Simulation summary

VPt₇ (I4/mmm, tetragonal) by DFT (r2SCAN) => unscreened plasma energy of free electrons 4.60 eV, least unscreened plasma energy over polarisations 3.42 eV, plasmonic quality −ε1/ε2 at 633 nm 0.72, sunlight absorbed by an opaque piece 26 %, daylight through a 10 nm film 15 %, width of hyperbolic range 0.00 eV
FeNi₅Zn₄ (P4/mmm, tetragonal) by DFT (r2SCAN) => unscreened plasma energy of free electrons 5.52 eV, least unscreened plasma energy over polarisations 5.18 eV, lowest plasmon 12.77 eV, plasmonic quality −ε1/ε2 at 633 nm 0.48, sunlight absorbed by an opaque piece 36 %, daylight through a 10 nm film 29 %
SrCaRh2Ge2 (P4mm) by DFT (r2SCAN) => unscreened plasma energy of free electrons 3.51 eV, least unscreened plasma energy over polarisations 3.42 eV, lowest plasmon 13.59 eV, sunlight absorbed by an opaque piece 51 %, daylight through a 10 nm film 33 %, width of hyperbolic range 0.00 eV
Y₂PtSi₃ (P6/mmm, hexagonal) by DFT (r2SCAN) => unscreened plasma energy of free electrons 3.37 eV, least unscreened plasma energy over polarisations 3.24 eV, lowest plasmon 15.58 eV, sunlight absorbed by an opaque piece 51 %, daylight through a 10 nm film 22 %, width of hyperbolic range 0.00 eV
Rh₄AuIn₅ (P4/mmm, tetragonal) by DFT (r2SCAN) => unscreened plasma energy of free electrons 5.08 eV, least unscreened plasma energy over polarisations 4.91 eV, lowest plasmon 12.92 eV, plasmonic quality −ε1/ε2 at 633 nm 0.18, sunlight absorbed by an opaque piece 40 %, daylight through a 10 nm film 31 %
La₃Mg₄ (I4/mmm, tetragonal) by DFT (r2SCAN) => unscreened plasma energy of free electrons 4.19 eV, least unscreened plasma energy over polarisations 2.99 eV, lowest plasmon 10.50 eV, plasmonic quality −ε1/ε2 at 633 nm 0.63, sunlight absorbed by an opaque piece 31 %, daylight through a 10 nm film 23 %
CaLaCu₁₀ (Pmmm, orthorhombic) by DFT (r2SCAN) => unscreened plasma energy of free electrons 4.67 eV, least unscreened plasma energy over polarisations 3.57 eV, lowest plasmon 8.04 eV, plasmonic quality −ε1/ε2 at 633 nm 0.87, sunlight absorbed by an opaque piece 29 %, daylight through a 10 nm film 39 %
Ag₄Te₃Se₂ (C2/m, monoclinic) by r2SCAN+rVV10 => unscreened plasma energy of free electrons 2.39 eV, least unscreened plasma energy over polarisations 1.25 eV, lowest plasmon 13.48 eV, sunlight absorbed by an opaque piece 57 %, width of hyperbolic range 0.00 eV
Hf₃Ir₂AuAl₃ (P6̄2m, hexagonal) by DFT (r2SCAN) => unscreened plasma energy of free electrons 3.40 eV, least unscreened plasma energy over polarisations 0.70 eV, lowest plasmon 17.42 eV, sunlight absorbed by an opaque piece 44 %, daylight through a 10 nm film 21 %, width of hyperbolic range 0.60 eV
Y₂FeB₁₀ (Pbam, orthorhombic) by DFT (r2SCAN) => unscreened plasma energy of free electrons 2.47 eV, least unscreened plasma energy over polarisations 1.89 eV, lowest plasmon 20.41 eV, sunlight absorbed by an opaque piece 61 %, daylight through a 10 nm film 34 %, width of hyperbolic range 0.15 eV
Ti₆WGa₅ (C2/m, monoclinic) by DFT (r2SCAN) => unscreened plasma energy of free electrons 2.50 eV, least unscreened plasma energy over polarisations 2.23 eV, lowest plasmon 17.27 eV, sunlight absorbed by an opaque piece 44 %, daylight through a 10 nm film 20 %, width of hyperbolic range 0.00 eV
MnFe3B4 (Pmm2) by DFT (r2SCAN) => unscreened plasma energy of free electrons 4.61 eV, least unscreened plasma energy over polarisations 3.94 eV, lowest plasmon 10.40 eV, sunlight absorbed by an opaque piece 43 %, daylight through a 10 nm film 24 %, width of hyperbolic range 0.00 eV
TiCo₃Ir₂Al₂ (P4̄m2, tetragonal) by DFT (r2SCAN) => unscreened plasma energy of free electrons 3.28 eV, least unscreened plasma energy over polarisations 2.22 eV, lowest plasmon 19.56 eV, sunlight absorbed by an opaque piece 47 %, daylight through a 10 nm film 17 %, width of hyperbolic range 0.00 eV
SrCaAg₂ (Pmma, orthorhombic) by DFT (r2SCAN) => unscreened plasma energy of free electrons 4.23 eV, least unscreened plasma energy over polarisations 3.70 eV, lowest plasmon 7.94 eV, plasmonic quality −ε1/ε2 at 633 nm 0.92, sunlight absorbed by an opaque piece 32 %, daylight through a 10 nm film 45 %
Ti₂Co₃Pt₃ (Pmmm, orthorhombic) by DFT (r2SCAN) => unscreened plasma energy of free electrons 3.36 eV, least unscreened plasma energy over polarisations 2.66 eV, lowest plasmon 11.76 eV, sunlight absorbed by an opaque piece 39 %, daylight through a 10 nm film 8 %, width of hyperbolic range 0.00 eV
body-centered tetragonal erbium rhodium boride by DFT (r2SCAN) => unscreened plasma energy of free electrons 2.40 eV, least unscreened plasma energy over polarisations 2.26 eV, lowest plasmon 21.38 eV, sunlight absorbed by an opaque piece 44 %, daylight through a 10 nm film 21 %, width of hyperbolic range 0.00 eV
PdPt₃Si₂ (Pmc2₁, orthorhombic) by DFT (r2SCAN) => unscreened plasma energy of free electrons 3.32 eV, least unscreened plasma energy over polarisations 2.54 eV, lowest plasmon 21.62 eV, sunlight absorbed by an opaque piece 45 %, daylight through a 10 nm film 22 %, width of hyperbolic range 0.00 eV
Y₂MnInC (P4/mmm, tetragonal) by DFT (r2SCAN) => unscreened plasma energy of free electrons 3.24 eV, least unscreened plasma energy over polarisations 2.89 eV, lowest plasmon 13.75 eV, sunlight absorbed by an opaque piece 50 %, daylight through a 10 nm film 26 %, width of hyperbolic range 0.00 eV
PdCuP (F4̄3m, cubic) by DFT (r2SCAN) => unscreened plasma energy of free electrons 7.59 eV, lowest plasmon 19.50 eV, plasmonic quality −ε1/ε2 at 633 nm 4.9, sunlight absorbed by an opaque piece 25 %, daylight through a 10 nm film 75 %, mean interband ε2 from 800 to 2500 nm 8.0
YCu₂P₂ (P3̄m1, trigonal) by DFT (r2SCAN) => unscreened plasma energy of free electrons 4.78 eV, least unscreened plasma energy over polarisations 4.62 eV, lowest plasmon 17.42 eV, sunlight absorbed by an opaque piece 54 %, daylight through a 10 nm film 50 %, width of hyperbolic range 0.00 eV
Ni3AlGe (P-1) by DFT (r2SCAN) => unscreened plasma energy of free electrons 3.77 eV, least unscreened plasma energy over polarisations 2.90 eV, lowest plasmon 18.93 eV, plasmonic quality −ε1/ε2 at 633 nm 0.16, sunlight absorbed by an opaque piece 43 %, daylight through a 10 nm film 30 %
TiZnGaAl (Pmmm, orthorhombic) by DFT (r2SCAN) => unscreened plasma energy of free electrons 5.20 eV, least unscreened plasma energy over polarisations 5.09 eV, lowest plasmon 15.72 eV, sunlight absorbed by an opaque piece 48 %, daylight through a 10 nm film 20 %, width of hyperbolic range 0.00 eV
FeCuZn₂ (R3̄m, rhombohedral) by DFT (r2SCAN) => unscreened plasma energy of free electrons 4.79 eV, least unscreened plasma energy over polarisations 3.31 eV, lowest plasmon 13.25 eV, plasmonic quality −ε1/ε2 at 633 nm 0.60, sunlight absorbed by an opaque piece 31 %, daylight through a 10 nm film 24 %
Ti₃RhSi₃ (Cmcm, orthorhombic) by DFT (r2SCAN) => unscreened plasma energy of free electrons 2.49 eV, least unscreened plasma energy over polarisations 2.08 eV, lowest plasmon 19.31 eV, plasmonic quality −ε1/ε2 at 633 nm 0.00, sunlight absorbed by an opaque piece 44 %, daylight through a 10 nm film 26 %
Pd₃Au (I4/mmm, tetragonal) by DFT (r2SCAN) => unscreened plasma energy of free electrons 4.96 eV, least unscreened plasma energy over polarisations 4.55 eV, lowest plasmon 22.93 eV, plasmonic quality −ε1/ε2 at 633 nm 0.73, sunlight absorbed by an opaque piece 29 %, daylight through a 10 nm film 25 %
CaPdPb (Pnma, orthorhombic) by DFT (r2SCAN) => unscreened plasma energy of free electrons 3.78 eV, least unscreened plasma energy over polarisations 3.45 eV, lowest plasmon 11.01 eV, plasmonic quality −ε1/ε2 at 633 nm 0.17, sunlight absorbed by an opaque piece 42 %, daylight through a 10 nm film 34 %
RhPt (R3̄m, rhombohedral) by DFT (r2SCAN) => unscreened plasma energy of free electrons 7.94 eV, least unscreened plasma energy over polarisations 7.01 eV, plasmonic quality −ε1/ε2 at 633 nm 1.1, sunlight absorbed by an opaque piece 17 %, daylight through a 10 nm film 13 %, width of hyperbolic range 0.00 eV
Sc4CuC2Bi (P-6m2) by DFT (r2SCAN) => unscreened plasma energy of free electrons 3.99 eV, least unscreened plasma energy over polarisations 0.88 eV, lowest plasmon 13.17 eV, sunlight absorbed by an opaque piece 49 %, daylight through a 10 nm film 28 %, width of hyperbolic range 0.01 eV
YRhPtAu (Pmmm) by DFT (r2SCAN) => unscreened plasma energy of free electrons 4.36 eV, least unscreened plasma energy over polarisations 4.05 eV, lowest plasmon 12.54 eV, sunlight absorbed by an opaque piece 45 %, daylight through a 10 nm film 16 %, width of hyperbolic range 0.00 eV
La₅Cu₂Au₃Al₁₅ (I4mm, tetragonal) by DFT (r2SCAN) => unscreened plasma energy of free electrons 3.99 eV, least unscreened plasma energy over polarisations 3.42 eV, lowest plasmon 13.43 eV, plasmonic quality −ε1/ε2 at 633 nm 0.14, sunlight absorbed by an opaque piece 40 %, daylight through a 10 nm film 20 %
W₂Ir₉Pt (P4/mmm, tetragonal) by DFT (r2SCAN) => unscreened plasma energy of free electrons 5.44 eV, least unscreened plasma energy over polarisations 3.89 eV, plasmonic quality −ε1/ε2 at 633 nm 0.11, sunlight absorbed by an opaque piece 30 %, daylight through a 10 nm film 8 %, width of hyperbolic range 0.00 eV
HfNb₃B₄ (Pmm2, orthorhombic) by DFT (r2SCAN) => unscreened plasma energy of free electrons 3.79 eV, least unscreened plasma energy over polarisations 2.99 eV, lowest plasmon 22.13 eV, sunlight absorbed by an opaque piece 46 %, daylight through a 10 nm film 25 %, width of hyperbolic range 0.00 eV